monoclinic La$_{2}$Ba$_{2}$O$_{2}$Se$_{2}$S in C2/m, No. 12 was studied in SevenNet-0 (machine-learned potential), where its volume of the unit cell equals 497.8 Å³ and its number of atoms in the cell equals 18.

Within PET-MAD-S 1.6 (machine-learned potential), Pb2SSe in R-3m is found to have a conventional cell volume (hexagonal axes) of 337.5 Å³, a number of formula units Z of 3 and a volume per atom of 28.13 Å³.

Cs2AuSbI6 in P4/mmm was studied in r2SCAN, where its unit cell volume (Z = 1) equals 434.3 Å³.

Rb2TaNbO6 in Amm2 was studied in PBEsol, where its unit cell volume equals 264.9 Å³ and its number of atoms in the cell equals 20.

RbIClF in P21/m was studied in r²SCAN+rVV10, where its cell volume (Z = 2) equals 242.5 Å³.

Within r2SCAN, Sr2Ca5Ir3N10 in P4mm is found to have a cell volume of 319.2 Å³, a number of formula units Z of 1 and a volume per atom of 15.96 Å³.

Within r2SCAN, Na6WN4 in P63mc is found to have a unit cell volume (Z = 2) of 322.5 Å³.

Within SevenNet-0 (machine-learned potential), Hf2InC MAX phase in P63/mmc is found to have a unit cell volume (Z = 2) of 143.1 Å³.